Simulation summary

- Ti4CSb2P in P-3m1: r²SCAN bulk modulus K 135 GPa
- Ni3PtGe4 in Pm: r²SCAN bulk modulus K 151 GPa
- BiSc4Se3 in Pmmm: r²SCAN bulk modulus K 79 GPa
- Sn3As2Se3S3 in P1: PET-OMat-S (machine-learned potential) bulk modulus K 31 GPa
- SrH(OH) in P4/nmm: r²SCAN bulk modulus K 57 GPa
- TlCl in Pm-3m, on the r2SCAN+rVV10 structure: RPA bulk modulus K 29 GPa; vs experiment: bulk modulus 23.5 GPa
- Ti4TaGe3 in P-31m: r²SCAN bulk modulus K 149 GPa
- GeNb2Te4 in P21/c: r2SCAN+rVV10 bulk modulus K 39 GPa
- YMn2Ga2 in I4/mmm: PET-OMat-S (machine-learned potential) (remark: not the ground state) bulk modulus K 77 GPa
- NiCo2AsO6 in R3: r2SCAN+U bulk modulus K 205 GPa
- UFe4Al8 in I4/mmm: r²SCAN bulk modulus K 117 GPa
- Ti3GaCN in P-3m1: r²SCAN bulk modulus K 182 GPa
- Ag2HgSnSe2S2 in C2: r²SCAN bulk modulus K 50 GPa
- BaNi3As3 in Pm-3n: r²SCAN bulk modulus K 92 GPa
- Ca3Ni2Si4O14 in C2/c: r2SCAN+U bulk modulus K 106 GPa
- CaInAlF6 in P312: r²SCAN bulk modulus K 37 GPa
- BaAuSi2Ge in I4mm: SevenNet-0 (machine-learned potential) bulk modulus K 61 GPa
- InSn2Bi in I-42d: r2SCAN+rVV10 bulk modulus K 39 GPa
- Cs2Mg3Te4 in Ibam: r2SCAN+rVV10 bulk modulus K 20 GPa
- Pt5GaAs in P4/mmm: r²SCAN bulk modulus K 216 GPa
- Rb4(O2)3 in Fdd2: r²SCAN bulk modulus K 27 GPa
- Ca2In4SiGe3 in Cm: PET-MAD-S 1.6 (machine-learned potential) bulk modulus K 50 GPa
- Ni2V2O7 in P21/c: r2SCAN+U bulk modulus K 116 GPa
- AgZnAl6 in Amm2: r²SCAN bulk modulus K 92 GPa
- ZrSnO4 in Cmmm: GGA-PBEsol bulk modulus K 199 GPa
- MgPt6Bi in P4/mmm: r²SCAN bulk modulus K 196 GPa
- Zr6Ga2CN in C2/m, 1 + 1 superlattice: SevenNet-0 (machine-learned potential) bulk modulus K 118 GPa
- HfRh5P in P4/mmm: r²SCAN bulk modulus K 241 GPa
- Mg3Ga in Pm-3m: PET-OMAD-S (machine-learned potential) bulk modulus K 40 GPa
- TiMoAl6 in Cmmm: r²SCAN bulk modulus K 134 GPa
- ScAlO3 in R-3: r²SCAN bulk modulus K 217 GPa; vs experiment: ScAlO3 (orthorhombic perovskite, Pnma): bulk modulus 232 GPa (298 K)
- V3W2Cr4 in P-3m1: r²SCAN bulk modulus K 259 GPa